Calculated properties

r2SCAN+rVV10 with dielectric-dependent hybrid r2SCAN band edges run on F-43m CdSe(110) on I-42d ZnSnAs2(110) (remark: not checked against measurements) finished: valence offset (film less substrate) = -1.11 eV, conduction offset (film less substrate) = 0.02 eV
SevenNet-0 (machine-learned potential) run on SrCu3Si2 in P6/mmm finished: shear modulus (Hill average) = 30.50 GPa, Young's modulus (Hill average) = 83.47 GPa, elastic constant C11 = 131.0 GPa, elastic constant C12 = 82.24 GPa, elastic constant C13 = 88.51 GPa, elastic constant C33 = 187.5 GPa